According to LAK, calcium scandium zirconium oxide (CaSc2ZrO6) [R32] has a theoretical band gap of 3.81 eV. At the BLYP level, a β-copper gallium oxide(100) slab (10.7 Å film) shows a CBM depth below vacuum of 4.61 eV. According to GGA-PBEsol, antifluorite sodium telluride has an a of 7.241 Å, a density ρ of 3.037 g cm⁻³, an average nearest-neighbor distance of 3.135 Å, a shortest bond length from Te to its first coordination sphere of 3.135 Å and a distance from Te to its farthest first-shell neighbor of 3.135 Å. When it is measured, a = 7.329 Å (antifluorite) and the density is 2.9 g/cm³. According to GW (G₀W₀@LDA), cuprite (cuprous oxide) has a theoretical band gap of 1.38 eV. In the lab, it shows a band gap of 2.0 eV (bulk).